r2SCAN+rVV10 gives Ca3Pd2Sb4 in C2/m a resistivity times mean free path along worst axis of 54.8 ×10⁻¹⁶ Ω m².
r²SCAN predicts that La2Ir7Al12 in P-6 has a resistivity times mean free path along worst axis of 181 ×10⁻¹⁶ Ω m².
r²SCAN gives Y2CuGe in Amm2 a resistivity times mean free path along worst axis of 50.3 ×10⁻¹⁶ Ω m².
r2SCAN+U gives NiMnTaO6 in P42nm a resistivity times mean free path along worst axis of 668 ×10⁻¹⁶ Ω m² and a spin polarisation of current of 86 %.
r²SCAN predicts that Cu3Ag in I4/mmm has a resistivity times mean free path along worst axis of 7.88 ×10⁻¹⁶ Ω m².
r²SCAN gives DyRuB2 in Pnma a resistivity times mean free path along worst axis of 22.7 ×10⁻¹⁶ Ω m².
r²SCAN gives Sc4PdZnAl2 in R-3m a resistivity times mean free path along worst axis of 20.7 ×10⁻¹⁶ Ω m².
r²SCAN gives Sr2ScTiO6 in C2/m a resistivity times mean free path along worst axis of 29.7 ×10⁻¹⁶ Ω m² and a spin polarisation of current of -100 %.
r²SCAN predicts that SrNiPtAl5 in Imm2 has a resistivity times mean free path along worst axis of 21.9 ×10⁻¹⁶ Ω m².
r²SCAN predicts that Au2ZnAl in C2/m has a resistivity times mean free path along worst axis of 11.9 ×10⁻¹⁶ Ω m².
r²SCAN predicts that Y5NiIr4 in P4/mmm has a resistivity times mean free path along worst axis of 18.4 ×10⁻¹⁶ Ω m².
r²SCAN gives La2CuGeN in P21/m a resistivity times mean free path along worst axis of 91.0 ×10⁻¹⁶ Ω m².
r²SCAN predicts that CrCoPt2 in I4/mmm has a resistivity times mean free path along worst axis of 16.4 ×10⁻¹⁶ Ω m².
r²SCAN gives Nb3Pd2 in I4/mmm a resistivity times mean free path along worst axis of 12.6 ×10⁻¹⁶ Ω m².
r²SCAN gives Sr3Pd2Sn4 in C2/m a resistivity times mean free path along worst axis of 61.0 ×10⁻¹⁶ Ω m².
r²SCAN predicts that Sr3BiO6 in P21/c has a resistivity times mean free path along worst axis of 195 ×10⁻¹⁶ Ω m² and a spin polarisation of current of -100 %.
r²SCAN predicts that NiIr in P-6m2 has a resistivity times mean free path along worst axis of 8.78 ×10⁻¹⁶ Ω m² and a spin polarisation of current of 12 %.
r²SCAN predicts that Sr2CuZn4Ga3 in P-4m2 has a resistivity times mean free path along worst axis of 22.2 ×10⁻¹⁶ Ω m².
r²SCAN predicts that CrPt9Zn2 in P4/mmm has a resistivity times mean free path along worst axis of 13.7 ×10⁻¹⁶ Ω m².
r²SCAN predicts that CaCu8In3 in R3m has a resistivity times mean free path along worst axis of 14.0 ×10⁻¹⁶ Ω m².
r²SCAN predicts that CeRh2Si in Cmcm has a resistivity times mean free path along worst axis of 28.3 ×10⁻¹⁶ Ω m² and a spin polarisation of current of -38 %.
r²SCAN predicts that Pd3Ag2Ga8 in P2/m has a resistivity times mean free path along worst axis of 18.4 ×10⁻¹⁶ Ω m².
r²SCAN predicts that ErNiSi2 in Cmcm has a resistivity times mean free path along worst axis of 20.8 ×10⁻¹⁶ Ω m².
r²SCAN predicts that La3Pt3Si7 in Amm2 has a resistivity times mean free path along worst axis of 63.4 ×10⁻¹⁶ Ω m².